Calculated properties

Task: estimate the vdW-DF-C09 result for Mg2VO3 (Immm).
Answer: magnetic moment 0.00 μB/formula unit

Q: What does DFT-r2SCAN give for Au5Ga (P63/mcm)?
A: The magnetic moment is 0.00 μB/formula unit.

Q: What does DFT-r2SCAN give for tetragonal Zn$_5$Ga$_{10}$Ge$_5$As$_4$P$_{16}$ (I-4, tetragonal)?
A: The magnetic moment is 0.00 μB/formula unit.

Task: estimate the DFT-r2SCAN result for ScMnFe4 (F-43m).
Answer: magnetic moment 12.95 μB/formula unit

Q: What does PBEsol+SOC give for tetragonal Ti$_4$CuHg$_3$ (I4/mmm, tetragonal) (remark: another spin order may be lower)?
A: The magnetic moment is 2.78 μB/formula unit.

Task: estimate the r²SCAN+D4 result for As3S6I (P1).
Answer: magnetic moment 0.00 μB/formula unit

Task: estimate the DFT-r2SCAN result for rhombohedral CuNi$_2$S$_3$ (R3m, rhombohedral).
Answer: magnetic moment 0.00 μB/formula unit

Q: What does r²SCAN+rVV10 give for orthorhombic Tl$_2$Pt$_3$Se$_4$ (Cmmm, orthorhombic)?
A: The magnetic moment is 0.00 μB/formula unit.

Q: What does DFT-r2SCAN give for orthorhombic Pd$_2$GaSb (Pmn2$_1$, orthorhombic)?
A: The magnetic moment is 0.00 μB/formula unit.

Task: estimate the SCAN result for reidite (ZrSiO4) (I41/a).
Answer: magnetic moment 0.00 μB/formula unit

Q: What does TPSS give for tetragonal Sc$_3$CoPt$_2$ (P4/mmm, tetragonal) (remark: another spin order may be lower)?
A: The magnetic moment is 0.79 μB/formula unit.

Q: What does r²SCAN+rVV10 give for tetragonal TiAu$_2$ (I4/mmm, tetragonal) (remark: other calculations of this phase find no net moment)?
A: The magnetic moment is 0.51 μB/formula unit.

Q: What does revTPSS give for monoclinic Rh$_6$Ga$_{19}$ (C2/m, monoclinic)?
A: The magnetic moment is 0.00 μB/formula unit.

Task: estimate the DFT-r2SCAN result for trigonal YbAs$_2$O$_6$ (P-31m, trigonal).
Answer: magnetic moment 0.00 μB/formula unit

Q: What does DFT-r2SCAN give for trigonal Li$_2$Mg$_3$CuAs$_3$ (P3m1, trigonal)?
A: The magnetic moment is 0.00 μB/formula unit.

Task: estimate the LDA+U result for tetragonal CuGe$_2$Pb$_3$O$_6$ (P4mm, tetragonal).
Answer: magnetic moment 0.19 μB/formula unit